First-principles data

1. WMo2Co2 (I4mm): r2SCAN meta-GGA (remark: another spin order may be lower) magnetic moment per formula unit 1.97 μB
2. La2LiMnO6 (R-3, No. 148): r2SCAN+U magnetic moment 2.0 μB per formula unit
3. SnTe3Tl4 (I4/mcm, No. 140): r2SCAN meta-GGA magnetic moment 0.00 μB/formula unit
4. AlCsSe2 (C2/c, No. 15): r2SCAN meta-GGA net magnetic moment per formula unit 0.00 μB
5. Ge2MnNiSr (I-4m2, No. 119): r2SCAN meta-GGA total magnetic moment 3.40 μB per formula unit
6. SrMnO2 (P3121): r2SCAN+U magnetic moment per formula unit 0.00 μB
7. TiMnFe2Co4 (I4/mmm): r2SCAN meta-GGA total magnetic moment per formula unit 14.78 μB
8. Fe2Ni5Pt2 (C2/m, No. 12): r2SCAN meta-GGA magnetic moment 10.56 μB/formula unit